| crystal | symmetry | method | result |
|---|---|---|---|
| rhodium palladium zinc silicide Rh₄Pd₆ZnSi₅ | Pm | r2SCAN meta-GGA | cell volume 223.0 Å³; number of formula units Z 1 |
| bismuth copper fluoride Bi₂CuF₁₁ | P-1 | r2SCAN meta-GGA | unit cell volume 404.6 Å³; number of atoms in the cell 28; volume per atom 14.45 Å³ |
| KAgRbIrH₆ | F-43m | PET-OMat-S+D3(BJ) (machine-learned potential) | unit cell volume 534.7 Å³; number of formula units Z 4; volume per atom 13.37 Å³ |
| NiAs-type NiTe | - | vdW-DF-C09 | unit cell volume 71.85 Å³; number of formula units Z 2; volume per atom 17.96 Å³ |
| chalcostibite CuSbS₂ | - | rev-vdW-DF2 | volume of the unit cell (16 atoms) 332.4 Å³; volume per atom 20.78 Å³ |
| PbSn₂Se₂Te | P3m1 | GGA-PBEsol | unit cell volume 171.0 Å³; number of atoms in the cell 6 |
| BaCu9Al4 | I4/mcm | r2SCAN meta-GGA | unit cell volume (56 atoms) 829.4 Å³ |
| titanium vanadium nitride TiV₃N₄ | Pm-3m | r2SCAN meta-GGA | unit-cell volume (8 atoms) 70.97 Å³ |
| Zr7C6O2 | P-3m1 | r2SCAN meta-GGA | volume of the unit cell (15 atoms) 201.8 Å³ |
| AlRuVO5 | P4/nmm | r2SCAN+U | volume of the unit cell (Z = 2) 195.8 Å³ |
| Ac₂Lu₂Te₅S | Cm | BEEF-vdW | volume of the unit cell 674.1 Å³; number of atoms in the cell 20 |
| rutile-type NiF₂ | - | r2SCAN+U | unit-cell volume 66.78 Å³; number of atoms in the cell 6 |
| In₂Al₈P₅SbAs₄ | Cm | r2SCAN meta-GGA | cell volume 926.3 Å³; number of atoms in the cell 40 |
| In₃AlSbAs₃ | P3m1 | MS2 | cell volume V 226.0 Å³; number of formula units Z 1 |
| lutetium scandium aluminum nitride Lu₅ScAl₂N | I4mm | GGA-PBEsol | volume of the conventional unit cell (Z = 2) 379.3 Å³ |
| hollandite TiO₂ | - | HSE06 hybrid DFT | unit cell volume (24 atoms) 305.0 Å³ |
| intermetallic NbRuCo₂ | P4/mmm | SevenNet-l3i5 (machine-learned potential) | unit cell volume 52.93 Å³; number of formula units Z 1 |
| sodium barium antimonide NaBaSb | Pnma | r2SCAN+rVV10 | conventional cell volume 414.1 Å³; number of atoms in the cell 12 |
| SnGeCO | P3m1 | rSCAN | unit cell volume (Z = 1) 61.56 Å³ |
| Sc2Ni6B | Fm-3m | HSE12s | volume of the unit cell (Z = 4) 421.4 Å³ |
| barium lanthanum iron oxide BaLaFeO₄ | I4mm | r2SCAN meta-GGA | unit cell volume (14 atoms) 206.5 Å³ |
| Mn₂(SO₄)₃ | R-3 | r2SCAN+U | unit cell volume (hexagonal axes) 1309 Å³; number of atoms in the cell 102 |
| barium indium silicide BaIn₄Si₃ | P4/mmm | GGA-PBE | unit cell volume 211.1 Å³; number of formula units Z 1 |
| intermetallic Pt₅Ga | C2/m | HSE06 hybrid DFT | conventional cell volume (Z = 2) 179.9 Å³ |